DFT results

Cs2HgPdCl6 (I4/mmm) by r²SCAN+rVV10 shifted to the HSE06 gap => theoretical onset above band gap 0.25 eV, onset of direct absorption at 10 per μm 2.43 eV, direct absorption at 589 nm 0.00 per μm, efficiency of an ideal solar cell 0.5 μm thick by direct absorption 12.6 %
Tl3Er3PaS8 (R-3m) by r²SCAN+rVV10 shifted to the HSE06 gap (remark: 4f levels left out) => theoretical onset above band gap 0.18 eV, onset of direct absorption at 10 per μm 4.48 eV, direct absorption at 589 nm 1.5 per μm, efficiency of an ideal solar cell 0.5 μm thick by direct absorption 18.1 %
W2TeSe2S (P3m1) by r²SCAN+rVV10 shifted to the HSE06 gap => theoretical onset above band gap 1.09 eV, onset of direct absorption at 10 per μm 1.75 eV, direct absorption at 589 nm 17 per μm, efficiency of an ideal solar cell 0.5 μm thick by direct absorption 0.5 %
TlFe2S2 (Cmcm) by r²SCAN shifted to the HSE06 gap => theoretical onset above band gap 0.02 eV, onset of direct absorption at 10 per μm 1.49 eV, direct absorption at 589 nm 8.0 per μm, efficiency of an ideal solar cell 0.5 μm thick by direct absorption 32.3 %
K2Ag2US4 (C2/m) by r²SCAN shifted to the HSE06 gap => theoretical onset above band gap 0.46 eV, onset of direct absorption at 10 per μm 3.26 eV, direct absorption at 589 nm 0.00 per μm, efficiency of an ideal solar cell 0.5 μm thick by direct absorption 7.5 %
Rb2Co2RhS4 (Fmmm) by r²SCAN shifted to the HSE06 gap => theoretical onset above band gap 0.07 eV, onset of direct absorption at 10 per μm 1.70 eV, direct absorption at 589 nm 27 per μm, efficiency of an ideal solar cell 0.5 μm thick by direct absorption 28.6 %
Ca2HfMoO6 (P21/c) by r²SCAN+U shifted to the HSE06 gap => theoretical onset above band gap 0.14 eV, onset of direct absorption at 10 per μm 2.15 eV, direct absorption at 589 nm 7.9 per μm, efficiency of an ideal solar cell 0.5 μm thick by direct absorption 14.3 %
LaInPo2 (Amm2) by r²SCAN shifted to the HSE06 gap + SOC => theoretical onset above band gap 0.09 eV, onset of direct absorption at 10 per μm 0.90 eV, direct absorption at 589 nm 49 per μm, efficiency of an ideal solar cell 0.5 μm thick by direct absorption 2.3 %
K2TlBiCl6 (R3) by r²SCAN shifted to the HSE06 gap + SOC => theoretical onset above band gap 0.04 eV, onset of direct absorption at 10 per μm 3.36 eV, direct absorption at 589 nm 0.00 per μm, efficiency of an ideal solar cell 0.5 μm thick by direct absorption 8.1 %
La2YbS4 (I-42d) by r²SCAN shifted to the HSE06 gap => theoretical onset above band gap 0.03 eV, onset of direct absorption at 10 per μm 2.03 eV, direct absorption at 589 nm 15 per μm, efficiency of an ideal solar cell 0.5 μm thick by direct absorption 27.4 %
Rb4P3 (Cmcm) by r²SCAN+rVV10 shifted to the HSE06 gap => theoretical onset above band gap 0.17 eV, onset of direct absorption at 10 per μm 1.01 eV
Fe4As5O13 (P-1) by r²SCAN+U shifted to the HSE06 gap => theoretical onset above band gap 0.04 eV, onset of direct absorption at 10 per μm 3.37 eV, direct absorption at 589 nm 0.61 per μm, efficiency of an ideal solar cell 0.5 μm thick by direct absorption 16.7 %